CoCuK2H6, (11-20) film, with a thickness of about 11 Å, orientation given in the ordered crystal's own axes
functional: HISS
theoretical lowest direct bandgap: 2.752 eV

(010)-oriented orthorhombic ordered Cd0.5Zn0.5O surface (space group #36), 19.0 Å thick film
functional: HSE06
theoretical lowest direct bandgap: 1.163 eV

trigonal W2InLuO8 (space group #164), constrained to the ScInW2O8 lattice
functional: r²SCAN+rVV10
theoretical lowest direct bandgap: 4.224 eV

rhombohedral RbN3 (rubidium azide) (space group #166)
functional: SCAN0
theoretical lowest direct bandgap: 6.424 eV

tetragonal HgTl2SiSe4 (space group #121), +2.4% shear deformation between [110] and [001]
functional: MVS
theoretical lowest direct bandgap: 1.270 eV

rhombohedral HfSc2SrO6 (space group #148)
functional: GW (G0W0 from r²SCAN)
theoretical lowest direct bandgap: 6.710 eV

Mg2LiInSe4 (space group Cm)
functional: RS-DDH
theoretical lowest direct bandgap: 2.723 eV

trigonal ordered In0.875Al0.125N (space group #156)
functional: SCAN0
theoretical lowest direct bandgap: 1.767 eV